Q: What does r2SCAN+U give for Cr5O6 (space group Cmmm, no. 65)?
A: The cell volume V is 233.4 Å³ and the number of formula units Z is 2.

Task: estimate the DFT-r2SCAN result for Ta4Ga2N (space group Pbam).
Answer: unit-cell volume 216.0 Å³, number of atoms in the cell 14 and volume per atom 15.43 Å³

Task: estimate the r2SCAN+U+rVV10 result for Tl3Fe2Cl9 (space group P63/mmc, no. 194).
Answer: cell volume V (Z = 2) 703.9 Å³

Q: What does DFT-PBEsol give for YAlN2 (space group I-42d, no. 122)?
A: The unit cell volume (Z = 4) is 200.5 Å³.

Task: estimate the SevenNet-0 (machine-learned potential) result for CsLi2I3 (space group P-4m2, no. 115).
Answer: cell volume (Z = 1) 235.7 Å³

Q: What does rev-vdW-DF2 give for Re3S3SeTe2 (space group Cm, no. 8)?
A: The volume of the conventional unit cell is 378.1 Å³ and the number of formula units Z is 2.

Q: What does DFT-r2SCAN give for La2N2S (space group C2/c, no. 15)?
A: The conventional cell volume is 383.0 Å³, the number of atoms in the cell is 20 and the volume per atom is 19.15 Å³.

Task: estimate the PET-OMAD-S (machine-learned potential) result for NaBiS2 (space group P4/mmm, no. 123).
Answer: cell volume 89.22 Å³, number of formula units Z 1 and volume per atom 22.31 Å³

Task: estimate the DFT-PBEsol result for Hf5In (space group P-62m, no. 189).
Answer: cell volume 128.3 Å³ and number of atoms in the cell 6

Q: What does DFT-PBEsol give for Y3AuIn5 (space group P-62m, no. 189)?
A: The unit cell volume (Z = 1) is 214.2 Å³.

Q: What does DFT-PBE give for ilmenite CdSnO3 (space group R-3)?
A: The unit cell volume (hexagonal axes) is 413.6 Å³ and the number of formula units Z is 6.

Q: What does SevenNet-0 (machine-learned potential) give for Pt6SiGe2 (space group P-6)?
A: The unit cell volume is 141.1 Å³ and the number of formula units Z is 1.

Q: What does DFT-PBE give for eta2-AlCu?
A: The unit-cell volume is 282.1 Å³ and the number of atoms in the cell is 20.

Q: What does DFT-r2SCAN give for LuYInSbO7 (space group Imma)?
A: The conventional cell volume is 557.9 Å³ and the number of atoms in the cell is 44.

Q: What does PBE+U give for Ca2MnGeO5 (space group Cm, no. 8)?
A: The unit-cell volume is 759.2 Å³ and the number of formula units Z is 6.

Task: estimate the r2SCAN+rVV10 result for Cu2CrCl6 (space group R3, no. 146) (remark: doubtful).
Answer: volume of the conventional unit cell (hexagonal axes, Z = 3) 569.3 Å³

Task: estimate the DFT-PBE result for body-centered tetragonal In.
Answer: unit cell volume 54.99 Å³ and number of atoms in the cell 2

Task: estimate the vdW-DF-cx result for Ti2ZrNi (space group P4/mmm).
Answer: volume of the conventional unit cell (Z = 1) 64.51 Å³

Task: estimate the DFT-r2SCAN result for Na4H(OH)3 (space group Cm, no. 8).
Answer: conventional cell volume 232.3 Å³ and number of formula units Z 2

Task: estimate the DFT-r2SCAN result for SiB2S3 (space group R-3m, no. 166).
Answer: volume of the unit cell (hexagonal axes, 108 atoms) 2337 Å³

Q: What does vdW-DF-cx give for Zn4SSe2Te (space group Pmm2, no. 25)?
A: The unit cell volume is 185.1 Å³ and the number of formula units Z is 1.

Q: What does Stillinger-Weber (force field) give for Hg3S2Te (space group P3m1, no. 156)?
A: The cell volume V is 165.5 Å³ and the number of atoms in the cell is 6.

Q: What does MACE-MPA-0 (machine-learned potential) give for VAu4 (space group I4/m, no. 87) (remark: not the ground state)?
A: The volume of the unit cell (Z = 2) is 172.5 Å³.

Q: What does DFT-r2SCAN give for CaInBi2 (space group C2/m, no. 12)?
A: The unit cell volume is 235.6 Å³ and the number of formula units Z is 2.